## monoclinic AuAg (Pm)
EAM (force field) results
unit cell volume: 101.0 Å³
number of atoms in the cell: 6
volume per atom: 16.83 Å³